DFT results

Ag2 Ba1 Se4 Te1 [I222]; r²SCAN+rVV10; energy above hull 126 meV/atom; cohesive energy 3.30 eV/atom; states at Fermi level 0.015 per eV per atom; unenhanced Sommerfeld coefficient 0.32 mJ/(mol K²); density 5.83 g/cm³; formation energy with spin-orbit coupling -0.562 eV/atom
Rh2 Si1 Y2 [C2/c]; DFT (r2SCAN); energy above hull 45 meV/atom; cohesive energy 5.75 eV/atom; states at Fermi level 0.65 per eV per atom; unenhanced Sommerfeld coefficient 7.70 mJ/(mol K²); density 7.03 g/cm³
Au3 Ca1 La2 [Cmmm]; DFT (r2SCAN); energy above hull 47 meV/atom; cohesive energy 4.21 eV/atom; states at Fermi level 0.73 per eV per atom; unenhanced Sommerfeld coefficient 10.26 mJ/(mol K²); density 9.71 g/cm³; formation energy with spin-orbit coupling -0.855 eV/atom
C₄H₁₄F₂N₂O₁₀P₂U₂ [P-1]; r²SCAN+rVV10; vibrational entropy (50 K) 58 J/(mol K); vibrational entropy (100 K) 155 J/(mol K); vibrational entropy (200 K) 335 J/(mol K); vibrational entropy (298 K) 479 J/(mol K); vibrational entropy (600 K) 835 J/(mol K); vibrational entropy (1000 K) 1177 J/(mol K)
Al1 Ni2 Pt1 Sc4 [R-3m], ε_biax = -0.5% in the (0001) plane; PBEsol+DMFT; electronic heat capacity coefficient γ 15.328 mJ/(mol K²)
Mg2 Ni3 P1 [P6₃/mmc]; PBEsol+DMFT; electronic heat capacity coefficient γ 10.560 mJ/(mol K²)
Bi2 Ge1 La6 Te3 [C2/m]; r²SCAN+rVV10; energy above hull 13 meV/atom; cohesive energy 5.07 eV/atom; states at Fermi level 0.38 per eV per atom; unenhanced Sommerfeld coefficient 10.8 mJ/(mol K²); density 6.90 g/cm³; formation energy with spin-orbit coupling -1.564 eV/atom
ZrGa2-type TiAl₂, ε_biax = +1.5% in the (100) plane; PBEsol+DMFT; electronic heat capacity coefficient γ 3.003 mJ/(mol K²)